Calculated properties

r²SCAN+rVV10 run on RbBaPS4 (Pnma), at 300 K finished: κ_L along a = 0.37 W m⁻¹ K⁻¹, κ_L,b = 0.52 W m⁻¹ K⁻¹, c-axis phonon thermal conductivity k_ph = 0.40 W m⁻¹ K⁻¹
r²SCAN run on WMoCr2 (P4/mmm) finished: formation energy = 0.16 eV atom⁻¹
r²SCAN+rVV10 run on HgPtO₂ (C2/m) finished: calculated E_g^dir = 1.33 eV
r²SCAN + SOC run on CaRu2As2 (I4/mmm) (remark: The undoped crystal's own electrons and holes change the coefficient by 10 μV/K or more up to 10²¹ per cm³ at 300 K, up to 10²¹ at 600 K and up to 10²¹ at 900 K, and the second set's often at heavier doping and lower temperature too. Those values, of which some even have their sign reversed, hang on the overlap, and on giving electrons and holes the same relaxation time. r2SCAN can close a real gap. HSE06 gives these bands no gap) finished: undoped electrical conductivity over relaxation time at 300 K = 300 ×10¹⁸ per Ω m s, undoped electrical conductivity over relaxation time at 600 K = 300 ×10¹⁸ per Ω m s, undoped electrical conductivity over relaxation time at 900 K = 300 ×10¹⁸ per Ω m s